Q: What does r2SCAN give for Al<sub>2</sub>F<sub>9</sub>In in P321?
A: The 2p orbital population per F atom (occupied states) is 5.7 and the VBM-referenced center of mass of the occupied F 2p partial DOS is -1.67 eV.